First-principles data

formula  symmetry  method  result
orthorhombic Ge4 Pd4 Sc2 Zr1  #71  r²SCAN  Sc 3d PDOS per atom integrated over occupied states 1.8; occupied Sc 3d band centre relative to E_F -2.17 eV; Zr 4d PDOS per atom integrated over occupied states 3.0; occupied Zr 4d band centre relative to E_F -2.05 eV; Pd 4d PDOS per atom integrated over occupied states 9.2; occupied Pd 4d band centre relative to E_F -3.80 eV
monoclinic Au2 Ni1 Y8  #12  r²SCAN  Y 4d PDOS per atom integrated over occupied states 2.1; occupied Y 4d band centre relative to E_F -1.37 eV; Ni 3d PDOS per atom integrated over occupied states 8.8; occupied Ni 3d band centre relative to E_F -2.04 eV; Au 5d PDOS per atom integrated over occupied states 9.5; occupied Au 5d band centre relative to E_F -5.06 eV
Ca3In4Sn  Cmcm  r²SCAN  In 5s PDOS per atom integrated over occupied states 1.2; occupied In 5s band centre relative to E_F -6.21 eV; In 5p PDOS per atom integrated over occupied states 2.5; occupied In 5p band centre relative to E_F -2.95 eV; Sn 5s PDOS per atom integrated over occupied states 1.5; occupied Sn 5s band centre relative to E_F -7.50 eV
tetragonal Bi4 Mg10 Pt1  #87  r2SCAN+rVV10  Pt 5d PDOS per atom integrated over occupied states 9.5; occupied Pt 5d band centre relative to the VBM -3.36 eV; Bi 6s PDOS per atom integrated over occupied states 1.9; occupied Bi 6s band centre relative to the VBM -11.37 eV; Bi 6p PDOS per atom integrated over occupied states 5.0; occupied Bi 6p band centre relative to the VBM -2.93 eV
tetragonal Hf2 Ni9 Sn1  #123  r²SCAN  Sn 5p PDOS per atom integrated over occupied states 3.0; occupied Sn 5p band centre relative to E_F -4.71 eV
Pr3Ni6Ga2  Im-3m  r²SCAN  Pr 5d PDOS per atom integrated over occupied states 2.5; occupied Pr 5d band centre relative to E_F -2.41 eV; Ni 3d PDOS per atom integrated over occupied states 8.9; occupied Ni 3d band centre relative to E_F -1.92 eV; Ga 4s PDOS per atom integrated over occupied states 1.2; occupied Ga 4s band centre relative to E_F -7.16 eV
sodalite-type Sr4Al6O12(SO4)  #217  r²SCAN  Al 3p PDOS per atom integrated over occupied states 0.7; occupied Al 3p band centre relative to the VBM -2.53 eV; S 3p PDOS per atom integrated over occupied states 1.2; occupied S 3p band centre relative to the VBM -6.21 eV; O 2p PDOS per atom integrated over occupied states 5.2; occupied O 2p band centre relative to the VBM -1.83 eV
SrCu5P3  Cmcm  r²SCAN  Cu 3d PDOS per atom integrated over occupied states 9.7; occupied Cu 3d band centre relative to E_F -3.48 eV; P 3p PDOS per atom integrated over occupied states 4.3; occupied P 3p band centre relative to E_F -4.07 eV
antiperovskite Lu3AlC  -  r²SCAN  Lu 5d PDOS per atom integrated over occupied states 2.0; occupied Lu 5d band centre relative to E_F -2.11 eV; Lu 4f PDOS per atom integrated over occupied states 14; occupied Lu 4f band centre relative to E_F -4.43 eV; Al 3p PDOS per atom integrated over occupied states 2.6; occupied Al 3p band centre relative to E_F -1.30 eV
tetragonal La1 Ni1 P1 Rh1 Sn1  #129  r²SCAN  Rh 4d PDOS per atom integrated over occupied states 8.3; occupied Rh 4d band centre relative to E_F -3.11 eV; Sn 5s PDOS per atom integrated over occupied states 1.3; occupied Sn 5s band centre relative to E_F -8.11 eV; Sn 5p PDOS per atom integrated over occupied states 2.9; occupied Sn 5p band centre relative to E_F -3.73 eV
monoclinic Cu2 Ga2 Pt1  #12  r²SCAN  Ga 4p PDOS per atom integrated over occupied states 2.4; occupied Ga 4p band centre relative to E_F -4.56 eV
tetragonal Ga8 Ru1 Y2  #123  r²SCAN  Ga 4p PDOS per atom integrated over occupied states 1.9; occupied Ga 4p band centre relative to E_F -3.35 eV
Y6GeSe4  Cmcm  r2SCAN+rVV10  Y 4d PDOS per atom integrated over occupied states 2.1; occupied Y 4d band centre relative to E_F -2.90 eV; Ge 4s PDOS per atom integrated over occupied states 1.4; occupied Ge 4s band centre relative to E_F -8.49 eV; Ge 4p PDOS per atom integrated over occupied states 3.2; occupied Ge 4p band centre relative to E_F -2.28 eV
hexagonal Cu1 Ge1 U1  #187  r²SCAN  U 6d PDOS per atom integrated over occupied states 2.7; occupied U 6d band centre relative to E_F -2.68 eV; U 5f PDOS per atom integrated over occupied states 2.9; occupied U 5f band centre relative to E_F -0.58 eV; Cu 3d PDOS per atom integrated over occupied states 9.6; occupied Cu 3d band centre relative to E_F -3.53 eV
tetragonal Pd1 Se1  #84  r²SCAN  Pd 4d PDOS per atom integrated over occupied states 9.0; occupied Pd 4d band centre relative to E_F -2.37 eV; Se 4p PDOS per atom integrated over occupied states 4.3; occupied Se 4p band centre relative to E_F -3.36 eV
orthorhombic Ge1 Ni1 Ta1  #62  r²SCAN  Ta 5d PDOS per atom integrated over occupied states 4.1; occupied Ta 5d band centre relative to E_F -2.80 eV; Ni 3d PDOS per atom integrated over occupied states 8.9; occupied Ni 3d band centre relative to E_F -2.43 eV; Ge 4s PDOS per atom integrated over occupied states 1.3; occupied Ge 4s band centre relative to E_F -10.17 eV
CaLaCuTe2Se  Cmcm  r2SCAN+rVV10  La 5d PDOS per atom integrated over occupied states 2.0; La 4f PDOS per atom integrated over occupied states 0.2; occupied La 4f band centre relative to the VBM -1.45 eV; Cu 3d PDOS per atom integrated over occupied states 9.8; occupied Cu 3d band centre relative to the VBM -2.06 eV; Te 5s PDOS per atom integrated over occupied states 1.8
tetragonal Hf1 Nb1 Si1  #129  r²SCAN  Hf 5d PDOS per atom integrated over occupied states 3.1; occupied Hf 5d band centre relative to E_F -2.09 eV; Nb 4d PDOS per atom integrated over occupied states 4.3; occupied Nb 4d band centre relative to E_F -2.28 eV; Si 3p PDOS per atom integrated over occupied states 3.0; occupied Si 3p band centre relative to E_F -3.15 eV
hexagonal Al3 Ba2 Ca3 Ge4  #189  r²SCAN  Ba 5p PDOS per atom integrated over occupied states 6.0; occupied Ba 5p band centre relative to E_F -13.91 eV; Al 3p PDOS per atom integrated over occupied states 2.5; occupied Al 3p band centre relative to E_F -3.09 eV; Ge 4s PDOS per atom integrated over occupied states 1.5; occupied Ge 4s band centre relative to E_F -8.52 eV
tetragonal La2 Rh2 Sn1  #127  r²SCAN  La 5d PDOS per atom integrated over occupied states 2.1; occupied La 5d band centre relative to E_F -2.42 eV; La 4f PDOS per atom integrated over occupied states 0.2; occupied La 4f band centre relative to E_F -1.68 eV; Rh 4d PDOS per atom integrated over occupied states 8.4; occupied Rh 4d band centre relative to E_F -2.16 eV
BaCaZnIn  F-43m  r²SCAN  Ba 5p PDOS per atom integrated over occupied states 6.0; occupied Ba 5p band centre relative to E_F -13.57 eV; Zn 3d PDOS per atom integrated over occupied states 10; occupied Zn 3d band centre relative to E_F -7.14 eV; In 5s PDOS per atom integrated over occupied states 1.7; occupied In 5s band centre relative to E_F -4.98 eV
Sr2ZrF8  C2/m  r²SCAN  Zr 4d PDOS per atom integrated over occupied states 1.4; occupied Zr 4d band centre relative to the VBM -3.18 eV; F 2p PDOS per atom integrated over occupied states 5.7; occupied F 2p band centre relative to the VBM -1.46 eV
Ba2Cu3ZnGe4  P-4m2  r²SCAN  Ge 4s PDOS per atom integrated over occupied states 1.7; occupied Ge 4s band centre relative to E_F -8.17 eV; Ge 4p PDOS per atom integrated over occupied states 3.5; occupied Ge 4p band centre relative to E_F -2.43 eV
monoclinic C9 Zr10  #15  r²SCAN  Zr 4d PDOS per atom integrated over occupied states 2.8; C 2p PDOS per atom integrated over occupied states 3.3; occupied C 2p band centre relative to E_F -2.72 eV